r2SCAN run on BaIr2P2 in P3221 finished: formation energy = -0.98 eV per atom
r²SCAN+rVV10 run on C12H10CoN8 in P-1 finished: electron effective mass for density of states calculations = 14 m_e, effective density of states at the conduction band edge at 300 K = 1.3e+21 cm⁻³, gap to the next-higher conduction band in the same spin channel = 0.00 eV, m_h* = 12 m_e, hole eff. mass (in-plane) = 8.3 m_e, DOS effective mass m*_DOS (holes) = 9.4 m_e
r2SCAN run on Al2B2GaP5 in R3m finished: CBM effective mass = 0.39 m_e
PET-MAD-S 1.6 (machine-learned potential) run on Cs3F4Tl in R3m, (0001) in-plane biaxial strain of -2% finished: softest optical mode frequency at q = 0 (negative if unstable) = 30.58 cm^-1
r2SCAN run on Sc2Cu2Ga in P4/mbm finished: bulk modulus B_0 = 98 GPa
r2SCAN run on GeSiTi in Cmcm, (010)-oriented surface, top layer Ge, then Ti finished: isotropic surface stress f (tensile positive) = 2.1 N/m
HSE06 run on Li3FeN2 in I-42d finished: computed energy gap = 3.12 eV
r2SCAN run on Au2CLa6 in P21/c finished: V_zz at the C nucleus = 0.22 ×10²¹ V/m², (V_xx − V_yy)/V_zz at the C site = 0.30
r²SCAN+rVV10 run on C28H24N8O10Zn in P-1 finished: computed min. direct gap = 2.28 eV
r²SCAN with spin–orbit coupling run on rutile PtO2 in P42/mnm (remark: The undoped crystal's own electrons and holes change the coefficient by 10 μV/K or more up to 10²¹ per cm³ at 300 K, up to 10²¹ at 600 K and up to 10²¹ at 900 K, and the second set's often at heavier doping and lower temperature too. Those values, of which some even have their sign reversed, hang on the overlap, and on giving electrons and holes the same relaxation time. r2SCAN can close a real gap. HSE06 gives these bands a gap of 0.74 eV) finished: undoped electrical conductivity over relaxation time at 300 K = 47 ×10¹⁸ per Ω m s, undoped electrical conductivity over relaxation time at 600 K = 53 ×10¹⁸ per Ω m s, undoped electrical conductivity over relaxation time at 900 K = 66 ×10¹⁸ per Ω m s
r²SCAN+rVV10 run on TlZnPuTe3 in Cmcm finished: net spin moment = 0.83 Bohr magnetons per atom
MS-B86bl run on FeHf2Ni2RuV2 in Pmm2, (1+1) SL finished: computed energy gap = 0.00 eV